Computed values

| Crystal | Symmetry | Functional | Remark | Magnetic moment per formula unit [μB] |
|---|---|---|---|---|
| zirconium(II) bromide | R3m, #160 | r2SCAN+rVV10 | - | 0.00 |
| RbBiP2O7 | P1 | DFT (r2SCAN) | - | 0.00 |
| Ti2AgIn3 | P4/mmm | DFT (r2SCAN) | - | 0.00 |
| Fr6I2Br3 | C2/m | r2SCAN+rVV10 | - | 0.93 |
| BiSc4Ti3NbO16 | P-1 | DFT (r2SCAN) | - | 0.00 |
| InPb2Bi | I4/mmm, #139 | DFT (r2SCAN) | - | 0.00 |
| K2VBr6 | C2/m, #12 | HISS | - | 1.00 |
| LiMn2F6 | P1, #1 | r2SCAN+U | - | 0.00 |
| Li3Be2I7 | Cmce, #64 | r2SCAN+rVV10 | - | 0.00 |
| TiPd3Cd2H | P4/mmm, #123 | DFT (PBEsol) | - | 0.00 |
| Nb3ReSe8 | Cm, #8 | mBEEF | - | 0.00 |
| Li4ZnF6 | R3, #146 | DFT (r2SCAN) | - | 0.00 |
| SrLaCuRuO6 | Pc | r2SCAN+U | - | 0.00 |
| LiCa3YMg3S8 | R-3m | DFT (r2SCAN) | - | 0.00 |
| Ba4RuO6 | R-3c | DFT (r2SCAN) | - | 0.00 |
| ZnMn2O3 | P-3m1 | hybrid DFT (HSE06) | - | 0.00 |
| Ta2RuAu | P4/mmm | DFT (r2SCAN) | - | 0.00 |
| delafossite silver iron oxide | R-3m, #166 | r2SCAN+U | - | 0.00 |
| Cs4K2Fe2O5 | P4_2/mnm, #136 | DFT (r2SCAN) | - | 0.00 |
| patronite VS4 | C2/c | r2SCAN+rVV10 | - | 0.00 |
| Pr2S3F | P2/m | DFT (r2SCAN) | 4f moments left out | 0.00 |
| Rb4SrNp3O12 | Im-3m | r2SCAN+U | - | 0.00 |
| LiPtAsS2 | P2_1, #4 | rev-vdW-DF2 | - | 0.00 |
| Hg5SeS4 | R3m, #160 | r2SCAN+rVV10 | - | 0.00 |
| cubic Laves phase LaRh2 | - | HSEsol | - | 0.00 |
| Hf2SnO6 | Pca2_1, #29 | DFT (r2SCAN) | - | 0.00 |
| CoMnS2 | R3m, #160 | DFT (r2SCAN) | - | 0.00 |
| Eu2Zn2GeSi | P-6m2, #187 | DFT (r2SCAN) | - | 14.06 |
| ThAu2Cd | Fm-3m, #225 | DFT (r2SCAN) | - | 0.00 |
| EuCdGeSe4 | Ama2, #40 | vdW-DF-cx | in its own antiferromagnetic order | 0.00 |
| LiCaPdGe | Pnma, #62 | DFT (r2SCAN) | - | 0.00 |
| SrTaCu2As3 | Cmce, #64 | DFT (r2SCAN) | - | 0.00 |